First-principles data

Crystal, Symmetry, Theory, Result
cubic Cs4AuI3, Pm-3m, PBE, volume of the conventional unit cell 470.8 Å³; number of formula units Z 1
orthorhombic tellurium trioxide, Pnma, MACE-MPA-0 (machine-learned potential), volume of the conventional unit cell (Z = 4) 197.2 Å³
orthorhombic PdAuSn8, C222, r2SCAN, volume of the conventional unit cell 496.9 Å³; number of atoms in the cell 20; volume per atom 24.85 Å³
Sn5Ge2Si3, Imm2, MACE-MPA-0 (machine-learned potential), volume of the conventional unit cell 557.8 Å³; number of formula units Z 2
ZrGeSiO6, P2, PBEsol, volume of the conventional unit cell 164.3 Å³; number of atoms in the cell 9
tetragonal BeMgCd2Se4, P-42m, AM05, volume of the conventional unit cell (Z = 1) 197.3 Å³; volume per atom 24.67 Å³
monoclinic SrTa2V2O11, Cc, r²SCAN+U, volume of the conventional unit cell (64 atoms) 944.6 Å³
In2AlSb3, I4/mmm, r2SCAN, volume of the conventional unit cell 320.0 Å³; number of formula units Z 2; volume per atom 26.67 Å³
tetragonal GeSi2, I4_1/amd, r2SCAN, volume of the conventional unit cell (12 atoms) 250.5 Å³
orthorhombic LiCaLaP2, Cmc2_1, r2SCAN, volume of the conventional unit cell 469.8 Å³; number of formula units Z 4
hexagonal Zr3IrNi2Zn3, P-62m, BEEF-vdW, volume of the conventional unit cell 147.6 Å³; number of atoms in the cell 9; volume per atom 16.40 Å³
orthorhombic Pb2SnC2, Imm2, rev-vdW-DF2, volume of the conventional unit cell 430.5 Å³; number of atoms in the cell 20
rhombohedral Mo6TlTe8, R-3, r2SCAN, volume of the conventional unit cell (hexagonal axes) 1183 Å³; number of atoms in the cell 45
Ga2Al2PSb3, Fmm2, r2SCAN, volume of the conventional unit cell 853.8 Å³; number of formula units Z 4
tetragonal Nb7Au, P4/mmm, mBEEF, volume of the conventional unit cell 139.5 Å³; number of formula units Z 1; volume per atom 17.44 Å³
In2S3, I41md, PET-OMat-S+D3(BJ) (machine-learned potential), volume of the conventional unit cell (Z = 4) 595.8 Å³